Computed values

Calculations on LaLu2ScO6 (space group P3m1) with DFT-PBE yield a cell volume (10 atoms) of 133.3 Å³ and a volume per atom of 13.33 Å³.

With DFT-r2SCAN, we obtain for Sr5CdSn3 (space group P63/mcm) a unit-cell volume of 630.7 Å³ and a number of formula units Z of 2.

With DFT (LDA), we obtain for CuZr₄Mg (space group #123) a volume of the conventional unit cell of 119.5 Å³, a number of atoms in the cell of 6 and a volume per atom of 19.92 Å³.

Calculations on ZnPt₆La₂ (space group #164) with DFT-r2SCAN yield a unit cell volume of 171.3 Å³, a number of atoms in the cell of 9 and a volume per atom of 19.03 Å³.

With DFT-r2SCAN, we obtain for ScTa2C3 (space group Immm) a cell volume V (Z = 2) of 136.6 Å³.

With r2SCAN+rVV10, we obtain for FeIn2SiSe6 (space group C2/c) a unit cell volume of 2167 Å³, a number of atoms in the cell of 80 and a volume per atom of 27.09 Å³.

With DFT-r2SCAN, we obtain for Mg2Cu (space group P63/mmc) a conventional cell volume of 104.3 Å³ and a number of atoms in the cell of 6.

Calculations on Mo₁₁Ta₁₂CuO₄₈ (space group #5) with PBE0 yield a conventional cell volume of 1693 Å³, a number of atoms in the cell of 144 and a volume per atom of 11.76 Å³.

With r2SCAN+U, we obtain for FeCsO₂ (space group #227) a volume of the unit cell (Z = 8) of 622.4 Å³.

With r2SCAN+rVV10, we obtain for TlNO3 (space group Pnma) a conventional cell volume of 298.0 Å³ and a number of formula units Z of 4.

Calculations on Fe₃BiO₆ (space group #14) with r2SCAN+U+rVV10 yield a conventional cell volume of 909.6 Å³ and a number of atoms in the cell of 80.

Calculations on IrOs₂CoRe₄ (space group #38) with DFT-r2SCAN yield a unit cell volume of 221.8 Å³ and a number of formula units Z of 2.

Calculations on VTi (space group #65) with SevenNet-l3i5 (machine-learned potential) yield a unit cell volume of 60.65 Å³ and a number of formula units Z of 2.

Calculations on Zn₄TaSrSb₄ (space group #10) with MACE-MPA-0 (machine-learned potential) yield a conventional cell volume of 230.2 Å³ and a number of atoms in the cell of 10.

Calculations on Cu₃AgPd₂ (space group #123) with DFT-HSE06 yield a unit-cell volume of 83.52 Å³ and a number of formula units Z of 1.

With DFT-r2SCAN, we obtain for WGa₃Zn₂Lu₃O₁₄ (space group #150) a volume of the unit cell (23 atoms) of 274.2 Å³ and a volume per atom of 11.92 Å³.